First-principles data

| formula | space group | functional | result |
|---|---|---|---|
| Na4WO5 | P-1 | r2SCAN | electron Frohlich coupling 7.87; hole Frohlich coupling 15.4; mean longitudinal polar phonon 56 meV |
| BaMo2O5(SeO3)2 | Cmc21 | r2SCAN | electron Frohlich coupling 5.85; hole Frohlich coupling 7.70; mean longitudinal polar phonon 54 meV |
| K8SnSb4 | Fd-3m, No. 227 | r²SCAN+rVV10 and r²SCAN | electron Frohlich coupling 0.597; electron polaron binding 10 meV; electron polaron mass 0.19 m_e; mean longitudinal polar phonon 17 meV |
| In2S3 | I41md | r²SCAN+rVV10 and r²SCAN | electron Frohlich coupling 1.14; electron polaron binding 32 meV; electron polaron mass 0.36 m_e; hole Frohlich coupling 2.37; hole polaron binding 68 meV; hole polaron mass 2.5 m_e |